{"compound": "Ba₂TiTaO₆", "space_group": "Fm-3m, no. 225", "method": "HSE06", "cell volume (Z = 4) [Å³]": 525.9}
{"compound": "Hf₃ZrCN₃", "space_group": "Pm-3m, no. 221", "method": "r2SCAN", "cell volume [Å³]": 95.40, "number of formula units Z": 1, "volume per atom [Å³]": 11.93}
{"compound": "BaSr₂ZrAl₂O₉", "space_group": "P-3m1, no. 164", "method": "MS-B86bl", "unit cell volume (15 atoms) [Å³]": 189.0}
{"compound": "CuIn₃Si₂", "space_group": "P-1, no. 2", "method": "r2SCAN", "cell volume V (72 atoms) [Å³]": 1579, "volume per atom [Å³]": 21.93}
{"compound": "Pb₄SnS₄Te", "space_group": "R3m, no. 160", "method": "PBEsol", "conventional cell volume (hexagonal axes, 30 atoms) [Å³]": 800.2, "volume per atom [Å³]": 26.67}
{"compound": "Co₂GaGe", "space_group": "Fm-3m, no. 225", "method": "r2SCAN", "unit cell volume (16 atoms) [Å³]": 188.5}
{"compound": "CuAuSn₂", "space_group": "P-3m1, no. 164", "method": "PBEsol", "cell volume (Z = 1) [Å³]": 81.24, "volume per atom [Å³]": 20.31}
{"compound": "Ti₂AgCu₃Al₂", "space_group": "Pm, no. 6", "method": "PBE", "cell volume V (Z = 1) [Å³]": 118.9, "volume per atom [Å³]": 14.87}